Simulation summary

Formula & Space group & Theory & Result \\
\hline
rutile SnO2 & P42/mnm & BLYP & unit cell volume (6 atoms) 81.00 Å³ \\
Ba2TiZrO6 & P4/mmm & r2SCAN & unit cell volume 138.7 Å³; number of atoms in the cell 10; volume per atom 13.87 Å³ \\
Ca2H2BrI & P4mm & r²SCAN+D3(BJ) & unit cell volume 127.6 Å³; number of formula units Z 1 \\
Nb3Sb2Se5 & I-43m & HSE06 & unit cell volume (40 atoms) 808.8 Å³ \\
Nb3Te2 & I4/mmm & rev-vdW-DF2 & unit cell volume 229.4 Å³; number of atoms in the cell 10 \\
weberite Na2NiGaF7 & - & PBE+U & unit cell volume 565.4 Å³; number of formula units Z 4 \\
InSb & - & PBEsol & unit cell volume 277.6 Å³; number of formula units Z 4 \\
Sc5Te8 & C2/m & r²SCAN+rVV10 & unit cell volume 783.1 Å³; number of formula units Z 2 \\
PdNiSn2 & P-3m1 & optB86b-vdW & unit cell volume (Z = 1) 74.45 Å³; volume per atom 18.61 Å³ \\
V4S3O3 & C2 & PBEsol & unit cell volume (20 atoms) 277.7 Å³ \\
V6CrMo4In & Imm2 & r²SCAN+rVV10 & unit cell volume (24 atoms) 342.1 Å³ \\
Sr2YTaO6 & I4/m & r²SCANh & unit cell volume 281.0 Å³; number of atoms in the cell 20 \\
PbCdO2 & C2/c & r2SCAN & unit cell volume 272.6 Å³; number of formula units Z 4 \\
M-type LuTaO4 & C2/c & PBEsol & unit cell volume (Z = 4) 280.9 Å³ \\
Zr2V4Fe3C3 & C2/c & r2SCAN & unit cell volume 593.3 Å³; number of formula units Z 4 \\
Ti4CuAl & P4/mmm & PBEsol & unit cell volume (6 atoms) 93.16 Å³ \\
CsPd3PbS2 & R-3m & r2SCAN & unit cell volume (hexagonal axes) 590.7 Å³; number of formula units Z 3; volume per atom 28.13 Å³ \\
LiZnTaO4 & Imma & r2SCAN & unit cell volume 306.9 Å³; number of formula units Z 4 \\
SiGe3 & P3m1 & Tersoff (force field) & unit cell volume 263.2 Å³; number of atoms in the cell 12 \\
BaAlAsPO8 & P3m1 & HSE06 & unit cell volume (12 atoms) 171.3 Å³ \\
Bi2Sb4O8S & P-1 & PBEsol & unit cell volume 264.0 Å³; number of formula units Z 1 \\
TiNbO4 & I-4m2 & LDA & unit cell volume (Z = 2) 141.5 Å³ \\
fcc La & - & optB88-vdW & unit cell volume 143.5 Å³; number of atoms in the cell 4 \\
SnWO5 & Amm2 & PET-OMat-S (machine-learned potential) & unit cell volume 203.9 Å³; number of atoms in the cell 14; volume per atom 14.56 Å³ \\
SnSiGeC3 & Cm & LDA & unit cell volume 439.7 Å³; number of atoms in the cell 36; volume per atom 12.21 Å³ \\
BiSbS3 & Pnma & r²SCAN+rVV10 & unit cell volume 495.8 Å³; number of atoms in the cell 20 \\
ZrAg2In & F-43m & r2SCAN & unit cell volume (Z = 4) 311.8 Å³ \\
MgNbCu4 & F-43m & SCAN & unit cell volume 322.6 Å³; number of atoms in the cell 24; volume per atom 13.44 Å³ \\
CuO & Pnma & r²SCAN+U & unit cell volume (8 atoms) 80.88 Å³ \\
MnPd6Bi & P4/mmm & r2SCAN & unit cell volume 128.3 Å³; number of atoms in the cell 8 \\
Pb2BiVO6 & Amm2 & PBEsol & unit cell volume 334.2 Å³; number of atoms in the cell 20 \\
Ga7Al9SiAs15 & R3m & r2SCAN & unit cell volume (hexagonal axes, Z = 3) 2190 Å³ \\